Calculations on triclinic C32H16GeI2N8 [P-1] with r²SCAN+rVV10 shifted to the HSE06 gap yield a calculated onset–gap separation (E_onset − E_gap) of 0.00 eV and a photon energy at which the direct absorption coefficient reaches 10 μm⁻¹ of 1.47 eV.
With r²SCAN, we obtain for monoclinic AgLa2RuZn [P21/m] a La 5d contribution to N(EF) in states per eV per La atom of 0.81, a La 4f contribution to N(EF) in states per eV per La atom of 0.087, a Ru 4d contribution to N(EF) in states per eV per Ru atom of 0.50, an Ag 4d contribution to N(EF) in states per eV per Ag atom of 0.036 and a Zn 3d contribution to N(EF) in states per eV per Zn atom of 0.009.